Computed values

Compound; Symmetry; Method; Result
rhombohedral copper iron oxide (CuFeO2); R3c, no. 161; r2SCAN+U; "volume of the unit cell (hexagonal axes, 144 atoms) 2239 Å³; volume per atom 15.55 Å³"
Ga3TeSe2; Cm; r2SCAN+D3(BJ); unit cell volume (24 atoms) 639.4 Å³
Ga2Al2PSbAs2; Pm; WC; "unit cell volume 189.3 Å³; number of formula units Z 1; volume per atom 23.66 Å³"
orthorhombic Ca3Mg intermetallic; Cmcm, no. 63; MACE-MPA-0 (machine-learned potential); "cell volume (Z = 4) 601.1 Å³; volume per atom 37.57 Å³"